Simulation summary

C10H12CdN10O4S2 [#14] was studied in HSE06, where its calculated least direct gap equals 5.02 eV and its calculated band gap with spin-orbit coupling equals 5.01 eV.

Within HSE06, Cs3RbMo2O8 [#164] is found to have a calculated least direct gap of 6.14 eV and a calculated band gap with spin-orbit coupling of 6.09 eV.

TmYCr2O8 [#22] was studied in HSE06 (remark: 4f levels left out), where its calculated least direct gap equals 2.32 eV.

Ca3OTe2 [C2/c] was studied in HSE06, where its calculated least direct gap equals 3.20 eV, its calculated band gap with spin-orbit coupling equals 2.96 eV and its calculated least direct gap with spin-orbit coupling equals 2.96 eV.

Within HSE06, IrV2S4 [#12] is found to have a calculated least direct gap of 0.97 eV.

Within HSE06, C16H14CdN6S4 [#2] is found to have a calculated least direct gap of 3.41 eV and a calculated band gap with spin-orbit coupling of 3.37 eV.

MgMo3Co4Ge4 [#215] was studied in HSE06, where its calculated least direct gap equals 1.06 eV.

In the lab, Li2In2SiS6 (Cc) shows a band gap of 3.61 eV. Within LC-ωPBE, Li2In2SiS6 [#9] (at the r²SCAN equilibrium geometry) is found to have a calculated least direct gap of 8.31 eV.

Cr3SeBr7 [#156] was studied in HSE06, where its calculated least direct gap equals 2.64 eV.

Within HSE06, RbCuCrCl6 [#5] is found to have a calculated least direct gap of 2.88 eV.

Within HSE06, AcTeCl [#62] is found to have a calculated least direct gap of 1.94 eV, a calculated band gap with spin-orbit coupling of 1.70 eV and a calculated least direct gap with spin-orbit coupling of 1.70 eV.

Within HSE06, Bi4MoSi5O18 [#6] is found to have a calculated least direct gap of 3.12 eV, a density of 5.58 g/cm³ and an energy above competing phases of 58 meV/atom.